| Compound | Space group | Case | measured | Functional | Remark | Result |
|---|---|---|---|---|---|---|
| ThNBr (thorium nitride bromide) | P4/nmm, No. 129 | - | - | GGA-PBEsol | doubtful: it relaxed to a cell whose proportions differ from the given one's by over 8% | lowest optical phonon frequency at Γ (imaginary shown as negative) 78.18 cm-1 |
| chalcopyrite zinc germanium phosphide(110) slab | - | - | - | r2SCAN meta-GGA | - | specific surface energy 0.9 J/m^2 |
| Au3CuTa8 | P4/mmm, No. 123 | - | - | r2SCAN meta-GGA | - | density ρ 16.68 g/cm^3; energy relative to competing phases 221 meV per atom; E_coh 6.38 eV atom⁻¹; DOS at the Fermi level 1.06 per eV per atom |
| Nb5Ge3 | I4/mcm | - | - | r2SCAN meta-GGA | without LO-TO splitting | highest Γ-point phonon frequency 319 cm-1 |
| Co2PdNi3 | P2/m | - | - | DFT-LDA | - | electronic density of states near the Fermi level (within about 0.2 eV) 1.166 states/eV per atom; spin polarization near the Fermi level -71.18 %; highest spin magnetic moment among all atomic sites 1.715 μB |
| C12H10Br2O6 | P21/c, No. 14 | - | - | r2SCAN+rVV10 | - | principal EFG component V_zz at the Br site 77.5 ×10²¹ V/m²; Br quadrupolar asymmetry parameter η_Q 0.19; Br quadrupolar coupling constant C_Q (absolute value) 578 MHz; max. NQR freq. (Br) 291 MHz |
| α-dysprosium(III) sulfide | - | - | band gap 1.77 eV (orthorhombic) | HSE06 hybrid DFT | 4f levels left out | theoretical band gap E_g 1.3 eV |
| Nb3HfS6 | P6322, No. 182 | - | - | HSE06 hybrid DFT | - | largest magnitude of the magnetisation integrated over one Hf-centred atomic sphere 0.33 μB; largest magnitude of the magnetisation integrated over one Nb-centred atomic sphere 0.11 μB |
| Al6Co5Pt | Cmmm, No. 65 | - | - | SevenNet-l3i5 (machine-learned potential) | - | K_0 187 GPa |
| CrCeN2 | P21/c, No. 14 | - | - | r2SCAN meta-GGA | - | K_0 188 GPa |
| NpRb3Sb2Te6 | C2/m, No. 12 | - | - | r2SCAN+rVV10 | - | principal EFG component V_zz at the Sb site -2.30 ×10²¹ V/m²; Sb quadrupolar asymmetry parameter η_Q 0.01; Sb quadrupolar coupling constant C_Q (absolute value) 30.1 MHz; max. NQR freq. (Sb) 9.04 MHz |
| ordered Rb0.5K0.5BF4 | R-3m, No. 166 | - | - | r2SCAN meta-GGA | - | mean atoms-in-molecules (AIM) basin volume for Rb 26.6 Å³; mean atoms-in-molecules (AIM) basin volume for K 18.3 Å³; mean atoms-in-molecules (AIM) basin volume for B 1.0 Å³; mean atoms-in-molecules (AIM) basin volume for F 15.7 Å³ |
| crystalline Mo3Ru/a-HfO2 interface, with 2 interfacial O atoms per nm² | - | - | - | r2SCAN with HSE06 band edges | a learned potential made the glass; doubtful | E_F − E_v at the interface 3.661 eV |
| ZrHfO(011) slab | P21/c, No. 14 | - | - | r2SCAN meta-GGA | on (011), next to Hf and Zr | DFT-r2SCAN energy of side-by-side NH3 dissociation products -2.75 eV |
| Mg2CaAs2 | P-3m1, No. 164 | Al on the Mg site, Δμ at the growth limit of lowest defect ΔH_f | - | r2SCAN with HSE06 band edges | - | formation energy (E_F = E_g/2) 0.11 eV |
| MgAg(111) on a CdBr2(0001) [4H polytype] substrate | - | - | - | r2SCAN+rVV10 | this method failed a lab check: work of separation | work of interfacial separation 0.331 J/m^2 |
| Al4Zn3Ba | P4/mmm, No. 123 | - | - | r2SCAN meta-GGA | - | barium 5p occupation number per atom 6.0; mean energy of the filled barium 5p states measured from the Fermi level -13.23 eV; zinc 3d occupation number per atom 9.9; mean energy of the filled zinc 3d states measured from the Fermi level -7.56 eV; aluminum 3p occupation number per atom 2.6; mean energy of the filled aluminum 3p states measured from the Fermi level -3.09 eV |
| Ag3GeF7 | Cm, No. 8 | - | - | r2SCAN meta-GGA | - | largest component of the Pockels tensor 8.38 pm/V; (n³r)_max 45.8 pm/V; maximum n³r/ε with ε along the applied field 5.79 pm/V |
| NiCuKF6 | Imma, No. 74 | - | - | r2SCAN+U | - | volume 14 Å3/atom |
| YInAs2O8 | I-4m2, No. 119 | - | - | r2SCAN meta-GGA | - | ε(0) 10 |
| C15H11IO2S | P-1, No. 2 | - | - | r2SCAN+rVV10 | - | effective mass of holes at an angle of 3° to [011] 2.1 m0; hole eff. mass (6° from bc-plane normal) 3.7 m0; effective mass of holes at an angle of 15° to [01−1] 22 m0 |
| wurtzite GaAs | P63mc | - | - | r2SCAN meta-GGA | - | DOS-weighted average of E − E_VBM over occupied As 4p states -3.15 eV |
| CuHg2AlSe4 | I-4 | Hg on Cu's site, in the growth that favours it most | - | r2SCAN+rVV10 with HSE06 band edges | - | defect formation energy at the valence band maximum (q = +1) -0.40 eV; defect formation energy at the valence band maximum (q = 0) 0.47 eV |
| Hg3TeS2F6 | P-3m1, No. 164 | - | - | r2SCAN+rVV10 | - | principal EFG component V_zz at the Te site 1.24 ×10²¹ V/m²; Te quadrupolar asymmetry parameter η_Q 0.00; principal EFG component V_zz at the S site -11.1 ×10²¹ V/m²; S quadrupolar asymmetry parameter η_Q 0.00; S quadrupolar coupling constant C_Q (absolute value) 18.6 MHz; max. NQR freq. (S) 9.31 MHz |
| Zn2TiSi | P4/mmm, No. 123 | - | - | r2SCAN meta-GGA | - | theoretical band gap E_g 0.0 eV |
| corundum-type gallium oxide | - | under biaxial strain of -2.4% in the (10-10) plane | unstrained Ga2O3 (α, corundum, R-3c): band gap 5.1 eV | r2SCAN+D3(BJ)-ATM | - | theoretical band gap E_g 3.8 eV |
| BaSiO3 (barium metasilicate) | P212121, No. 19 | Si-site vacancy, Δμ at the growth limit of lowest defect ΔH_f | - | r2SCAN with HSE06 band edges | - | formation energy (E_F = E_g/2) 3.67 eV |
| Ta2CuLaO7Cl | P4/mmm, No. 123 | - | - | HSE06 hybrid DFT | - | theoretical E_g (direct) 2.80 eV; theoretical E_g^SOC 2.79 eV |
| ordered BaSe0.8S0.2 | Immm, No. 71 | - | - | r2SCAN+rVV10 | - | isochoric specific heat capacity (298 K) 0.235 J g⁻¹ K⁻¹ |
| CuYTe2 | P-3m1, No. 164 | - | - | PET-MAD-S 1.6 (machine-learned potential) | - | volume 26 Å3/atom |
| NaK2SbSeS3 | Cm, No. 8 | - | - | r2SCAN+rVV10 | - | ε(0) 8 |
| UNa4Se5 | I4/m, No. 87 | - | - | r2SCAN+rVV10 | - | effective hole mass parallel to the ab plane 4.4 m0; m_h* (∥ c) 3.8 m0 |